Simulation summary

ZrAgZn (C2/m) / r²SCAN / Zr-4d N(E_F) per eV per Zr atom: 1.11 / Ag-4d N(E_F) per eV per Ag atom: 0.065 / Zn-3d N(E_F) per eV per Zn atom: 0.018
NbRh₃In₂ (P4/mmm) / WC / near-Fermi-level density of states (DOS, window half-width ≈ 0.4 eV): 0.563 states/eV per atom
NaLiHfO3 (C2/c) / r²SCAN / calculated E_g (direct): 5.19 eV
CaFe₂(SeO₃)₄ (P1) / HSE / calculated E_g (direct): 3.33 eV